{"compound": "Zr6Ag3Al2In", "space_group": "Cmmm", "method": "SG4", "unit cell volume (Z = 2) [Å³]": 464.0}
{"compound": "IrRu5", "space_group": "#189", "method": "r²SCAN", "unit cell volume [Å³]": 81.60, "number of atoms in the cell": 6}
{"compound": "In3Hf5", "space_group": "#65", "method": "HISS", "unit cell volume (16 atoms) [Å³]": 349.1}
{"compound": "Sn2Zn2Se3Te", "space_group": "P4/mmm", "method": "DFT-LDA", "unit cell volume (8 atoms) [Å³]": 183.5}
{"compound": "V2FeGaN", "space_group": "P4/mmm", "method": "r²SCAN", "unit cell volume (Z = 1) [Å³]": 58.32, "volume per atom [Å³]": 11.66}
{"compound": "Pb2ReMnNd2", "space_group": "#115", "method": "PET-OMat-S (machine-learned potential)", "unit cell volume (Z = 1) [Å³]": 151.7}
{"compound": "SnVS4", "space_group": "#65", "method": "AM05", "unit cell volume [Å³]": 247.7, "number of atoms in the cell": 12}
{"compound": "FeSc4", "space_group": "#87", "method": "r²SCAN", "unit cell volume [Å³]": 210.3, "number of formula units Z": 2}
{"compound": "ScGe2SbS5", "space_group": "#8", "method": "r²SCAN", "unit cell volume (18 atoms) [Å³]": 422.4}
{"compound": "4H-ZnS", "space_group": "#186", "method": "PET-MAD-S 1.6 (machine-learned potential)", "unit cell volume [Å³]": 156.7, "number of formula units Z": 4}
{"compound": "Nb3Ta", "space_group": "#129", "method": "GGA-PBEsol", "unit cell volume (8 atoms) [Å³]": 140.4}
{"compound": "Pb2TlTe2Br", "space_group": "#71", "method": "r²SCAN", "unit cell volume (12 atoms) [Å³]": 432.8}
{"compound": "K4I3Cl", "space_group": "#221", "method": "PET-OMAD-S (machine-learned potential)", "unit cell volume [Å³]": 322.5, "number of atoms in the cell": 8}
{"compound": "Pb2CaTe3", "space_group": "#139", "method": "HSE", "unit cell volume [Å³]": 408.2, "number of atoms in the cell": 12}
{"compound": "MnZn2Ge2", "space_group": "#44", "method": "GGA-PBEsol", "unit cell volume [Å³]": 166.7, "number of formula units Z": 2}
{"compound": "Zr3Mg", "space_group": "#139", "method": "MS-B86bl", "unit cell volume [Å³]": 180.2, "number of formula units Z": 2}
{"compound": "AlCu2Ru", "space_group": "#47", "method": "r²SCAN", "unit cell volume [Å³]": 50.11, "number of formula units Z": 1}
{"compound": "rhombohedral SbI3", "space_group": "R-3", "method": "PBE0", "unit cell volume (hexagonal axes, Z = 6) [Å³]": 1209}
{"compound": "MgPbSeTe", "space_group": "#160", "method": "GGA-PBEsol", "unit cell volume (hexagonal axes) [Å³]": 323.1, "number of formula units Z": 3, "volume per atom [Å³]": 26.92}
{"compound": "CuAcF6", "space_group": "#166", "method": "GGA-PBEsol", "remark": "not the ground state", "unit cell volume (hexagonal axes) [Å³]": 300.6, "number of atoms in the cell": 24}
{"compound": "NbPSe3", "space_group": "#148", "method": "r²SCAN", "unit cell volume (hexagonal axes, 30 atoms) [Å³]": 699.6}
{"compound": "AlBNP", "space_group": "#25", "method": "GGA-PBEsol", "unit cell volume [Å³]": 44.32, "number of formula units Z": 1}
{"compound": "TcOsO6", "space_group": "#123", "method": "GGA-PBEsol", "unit cell volume [Å³]": 103.9, "number of formula units Z": 1}
{"compound": "IrSi", "space_group": "P213", "method": "GGA-PBE", "unit cell volume (Z = 4) [Å³]": 107.7}
{"compound": "Cr2NCl3", "space_group": "#11", "method": "r2SCAN+U", "unit cell volume [Å³]": 205.6, "number of atoms in the cell": 12, "volume per atom [Å³]": 17.13}
{"compound": "BaSrLi2P2", "space_group": "P-3m1", "method": "GGA-PBEsol", "unit cell volume [Å³]": 138.3, "number of formula units Z": 1, "volume per atom [Å³]": 23.05}
{"compound": "SnZnO2", "space_group": "#84", "method": "r2SCAN+rVV10", "unit cell volume [Å³]": 237.4, "number of atoms in the cell": 16, "volume per atom [Å³]": 14.84}
{"compound": "Rh2Nb", "space_group": "#65", "method": "r²SCAN", "unit cell volume [Å³]": 179.0, "number of atoms in the cell": 12}
{"compound": "Na5PS", "space_group": "#123", "method": "SevenNet-l3i5 (machine-learned potential)", "unit cell volume (Z = 1) [Å³]": 155.5}
{"compound": "MnP-type NiSi", "space_group": "#62", "method": "GFN1-xTB (tight binding)", "remark": "doubtful: it relaxed to a cell whose proportions differ from the given one's by over 8%", "unit cell volume (Z = 4) [Å³]": 111.4}
{"compound": "MnCr3As4", "space_group": "#10", "method": "r²SCAN", "unit cell volume (8 atoms) [Å³]": 137.5}
{"compound": "FeCr3S6", "space_group": "R3", "method": "HSE", "unit cell volume (hexagonal axes, 30 atoms) [Å³]": 568.2}